## TiMnCoGa [F4̄3m, #216], -2.4% isotropic strain within the (001) plane
PBEsol+DMFT results
electronic specific heat coefficient: 40.08 mJ/(mol K²)

## Ta5Mn4Ni [P4/mmm], +3% biaxial strain in the (001) plane
PBEsol+DMFT results
electronic specific heat coefficient: 17.39 mJ/(mol K²)